DFT results

## Ba2CuTeO6 (I4/mmm), temperature: 300, grain: 20
HSE06 hybrid DFT results
remark: without scattering by spins
maximum directional lattice thermal conductivity κ_lat at T = 300 K (BTE with HSE06 force constants): 3.94 W/m·K
orientation-averaged phonon thermal conductivity at 300 K excluding phonon-isotope scattering (BTE with the HSE06 hybrid functional): 3.21 W/m·K
lattice thermal conductivity along the a axis at 300 K from the Boltzmann transport equation with HSE06: 3.94 W/m·K
lattice thermal conductivity along the b axis at 300 K from the Boltzmann transport equation with HSE06: 3.94 W/m·K
BTE-predicted c-direction phonon thermal conductivity κ_ph at 300 K in HSE06: 1.70 W/m·K

## orthorhombic CaTaO2N (calcium tantalum oxynitride) (#26)
HSE06 hybrid DFT results
maximum directional lattice thermal conductivity κ_lat at T = 300 K (BTE with HSE06 force constants): 4.06 W/m·K